Calculated properties

## CuTe2 in Pa-3
r2SCAN results
heat capacity at 50 K and constant volume: 42.0 J/(mol K)
heat capacity at 100 K and constant volume: 63.3 J/(mol K)
heat capacity at 200 K and constant volume: 71.7 J/(mol K)
heat capacity at 298 K and constant volume: 73.5 J/(mol K)
heat capacity at 600 K and constant volume: 74.4 J/(mol K)
heat capacity at 1000 K and constant volume: 74.7 J/(mol K)

## L12 TiIr3 in Pm-3m
PET-OMAD-S (machine-learned potential) results
direction-averaged CLTE at 300 K: 7.900 10⁻⁶/K
Grüneisen parameter at 300 K: 2.509
isobaric heat capacity C_p at T = 300 K: 96.20 J/(mol K)
entropy S at T = 298.15 K: 132.08 J/(mol K)

## orthorhombic Sc5MgRh6 in Immm
r2SCAN results
formation energy relative to the convex hull: 0.0 meV atom⁻¹
energy of cohesion: 5.55 eV per atom
total DOS at the Fermi energy: 0.26 per eV per atom
band-structure Sommerfeld coefficient γ_band: 7.3 mJ/(mol K²)
density: 7.40 g/cm^3

## NbV2 in Fd-3m
PBEsol+DMFT results
electronic specific heat coefficient: 19.020 mJ/(mol K²)

## tetragonal Sc2ZrCo3 in P4/mmm
PBEsol+DMFT results
electronic specific heat coefficient: 18.588 mJ/(mol K²)

## orthorhombic CrIr2 in Cmcm, (001) surface plane, t_film = 4.2 Å
PBEsol+DMFT results
electronic specific heat coefficient: 14.850 mJ/(mol K²)

## rock-salt TiN in Fm-3m
r2SCAN, quasi-harmonic to first order, at constant pressure, with the electrons' part, if any results
r2SCAN-calculated heat capacity Cp at 300 K: 37.8 J/(mol K)
measured: heat capacity 36.2 J/(mol K)

## tetragonal Pd4AgAl5 in P4/mmm
r2SCAN results
formation energy relative to the convex hull: 51 meV atom⁻¹
energy of cohesion: 4.44 eV per atom
total DOS at the Fermi energy: 0.26 per eV per atom
band-structure Sommerfeld coefficient γ_band: 6.2 mJ/(mol K²)
density: 7.62 g/cm^3

## monoclinic ScV2O6 in Cm
r2SCAN+U results
lattice vibrational entropy at 50 K: 9.9 J/(mol K)
lattice vibrational entropy at 100 K: 39.6 J/(mol K)
lattice vibrational entropy at 200 K: 106.2 J/(mol K)
lattice vibrational entropy at 298 K: 164.7 J/(mol K)
lattice vibrational entropy at 600 K: 295.2 J/(mol K)
lattice vibrational entropy at 1000 K: 402.3 J/(mol K)

## orthorhombic indium(II) selenide (InSe) in Pmmn
r2SCAN+rVV10 results
heat capacity at 50 K and constant volume: 24.6 J/(mol K)
heat capacity at 100 K and constant volume: 38.8 J/(mol K)
heat capacity at 200 K and constant volume: 46.4 J/(mol K)
heat capacity at 298 K and constant volume: 48.2 J/(mol K)
heat capacity at 600 K and constant volume: 49.4 J/(mol K)
heat capacity at 1000 K and constant volume: 49.8 J/(mol K)
measured: InSe (phase not stated): heat capacity 49.8 J/(mol K) (powder, 298.15 K, average of two measurements)

## monoclinic LaGaTe2 in P2_1/m
r2SCAN+rVV10 results
heat capacity at 50 K and constant volume: 54.4 J/(mol K)
heat capacity at 100 K and constant volume: 83.2 J/(mol K)
heat capacity at 200 K and constant volume: 95.2 J/(mol K)
heat capacity at 298 K and constant volume: 97.6 J/(mol K)
heat capacity at 600 K and constant volume: 99.2 J/(mol K)
heat capacity at 1000 K and constant volume: 99.6 J/(mol K)

## trigonal Bi8Mo7Se14S12 in P3
r2SCAN+rVV10, harmonic, at constant volume results
harmonic phonon specific heat C_ph at 298 K using the r2SCAN functional: 931 J/(mol K)

## cubic Ba2MgSn in Fm-3m
r2SCAN results
formation energy relative to the convex hull: 126 meV atom⁻¹
energy of cohesion: 2.72 eV per atom
total DOS at the Fermi energy: 0.18 per eV per atom
band-structure Sommerfeld coefficient γ_band: 1.72 mJ/(mol K²)
density: 4.44 g/cm^3
DFT+SOC formation energy: -0.464 eV per atom

## orthorhombic Sc5Ir6Ga in Immm
r2SCAN results
formation energy relative to the convex hull: 15 meV atom⁻¹
energy of cohesion: 6.50 eV per atom
total DOS at the Fermi energy: 0.10 per eV per atom
band-structure Sommerfeld coefficient γ_band: 2.8 mJ/(mol K²)
density: 12.49 g/cm^3
DFT+SOC formation energy: -1.003 eV per atom

## tetragonal Sr3MgGa2 in P4/mmm
r2SCAN results
formation energy relative to the convex hull: 89 meV atom⁻¹
energy of cohesion: 2.41 eV per atom
total DOS at the Fermi energy: 0.63 per eV per atom
band-structure Sommerfeld coefficient γ_band: 8.82 mJ/(mol K²)
density: 3.75 g/cm^3

## HfTiNi2Si2 in Amm2
PBEsol+DMFT results
electronic specific heat coefficient: 8.898 mJ/(mol K²)

## face-centered cubic elemental rhodium, spin-orbit: if heavy
r2SCAN with the coupling to phonons results
r2SCAN electronic specific heat coefficient γ, including any spin-orbit correction: 4.07 mJ/(mol K²)
measured: Sommerfeld coefficient 5.033 mJ/(mol K²) (low-temperature specific heat)

## monoclinic TaTiPtSe6 in Cm, under 2 GPa pressure
PBEsol+DMFT results
electronic specific heat coefficient: 12.132 mJ/(mol K²)

## A15 Mo3Sn in Pm-3n
PBEsol+DMFT results
electronic specific heat coefficient: 6.532 mJ/(mol K²)

## monoclinic AuAgPd2In in Cm
PBEsol+DMFT results
electronic specific heat coefficient: 3.770 mJ/(mol K²)

## hexagonal Y3Mg3RhPdCu in P-6
r2SCAN results
formation energy relative to the convex hull: 0.0 meV atom⁻¹
energy of cohesion: 3.96 eV per atom
total DOS at the Fermi energy: 0.75 per eV per atom
band-structure Sommerfeld coefficient γ_band: 15.93 mJ/(mol K²)
density: 5.35 g/cm^3

## tetragonal Pt2Pd3 in I4/mmm
PBEsol+DMFT results
electronic specific heat coefficient: 22.100 mJ/(mol K²)

## cubic Ba4Os6O19 in I23
a learned potential, quasi-harmonic to first order, at constant pressure, without any electrons' part, on a structure that the potential relaxed and DFT didn't results
constant-pressure heat capacity at 300 K from a machine-learning potential: 560 J/(mol K)

## triclinic La8Rh13C6 in P1
PET-OMat, harmonic, at constant volume, on a structure that the potential relaxed and DFT didn't results
harmonic heat capacity at 298 K by a learned potential: 602 J/(mol K)

## Zr5Ir2 in C2/c
r2SCAN results
formation energy relative to the convex hull: 82 meV atom⁻¹
energy of cohesion: 6.67 eV per atom
total DOS at the Fermi energy: 0.68 per eV per atom
band-structure Sommerfeld coefficient γ_band: 11.20 mJ/(mol K²)
density: 9.22 g/cm^3
DFT+SOC formation energy: -0.577 eV per atom

## Sc4SbN2S in P-6m2
r2SCAN results
formation energy relative to the convex hull: 142 meV atom⁻¹
energy of cohesion: 5.66 eV per atom
total DOS at the Fermi energy: 0.54 per eV per atom
band-structure Sommerfeld coefficient γ_band: 10.16 mJ/(mol K²)
density: 4.81 g/cm^3
DFT+SOC formation energy: -1.763 eV per atom

## orthorhombic Sc2NiAs in Amm2, (010) surface plane, t_film = 3.7 Å
PBEsol+DMFT results
electronic specific heat coefficient: 14.196 mJ/(mol K²)

## monoclinic Mg7Ga3 in C2/m
r2SCAN results
formation energy relative to the convex hull: 42 meV atom⁻¹
energy of cohesion: 2.15 eV per atom
total DOS at the Fermi energy: 0.35 per eV per atom
band-structure Sommerfeld coefficient γ_band: 8.3 mJ/(mol K²)
density: 3.15 g/cm^3

## tetragonal phosphoryl nitride (PON) in P4_1
r2SCAN, quasi-harmonic to first order, at constant pressure, with the electrons' part, if any results
r2SCAN-calculated heat capacity Cp at 300 K: 41.7 J/(mol K)

## monoclinic lanthanum(III) tungstate (La2W3O12) in C2/c
r2SCAN results
lattice vibrational entropy at 50 K: 42 J/(mol K)
lattice vibrational entropy at 100 K: 122 J/(mol K)
lattice vibrational entropy at 200 K: 269 J/(mol K)
lattice vibrational entropy at 298 K: 386 J/(mol K)
lattice vibrational entropy at 600 K: 634 J/(mol K)
lattice vibrational entropy at 1000 K: 838 J/(mol K)
measured: standard entropy 343 J/(mol K)

## monoclinic ThPo2Br2 in C2/m
r2SCAN+rVV10 results
lattice vibrational entropy at 50 K: 56.0 J/(mol K)
lattice vibrational entropy at 100 K: 120.5 J/(mol K)
lattice vibrational entropy at 200 K: 200.0 J/(mol K)
lattice vibrational entropy at 298 K: 248.5 J/(mol K)
lattice vibrational entropy at 600 K: 335.0 J/(mol K)
lattice vibrational entropy at 1000 K: 398.5 J/(mol K)

## NbV4CrAu2 in P-4m2, double counting: fixed, bands: r2scan, kelvin: 600
r2SCAN+DMFT at 600 K with a fixed double counting results
magnetic-ion contribution to the states at the poorer edge of the DMFT gap (0 if there is no gap or a wide band sets it): 0.00 %
electronic heat capacity coefficient by DMFT: 58.4 mJ/(mol K²)